DFT results

formula  symmetry  theory  electron density of states mass [m_e]  effective density of conduction states at 300 K [per cm³]  distance to the next conduction band [eV]  hole mass [m_e]  hole density of states mass [m_e]  effective density of valence states at 300 K [per cm³]
V$_{2}$Ru$_{2}$SbAs  Pm  r²SCAN  0.75  1.6e+19  0.03  0.88  1.2  3.2e+19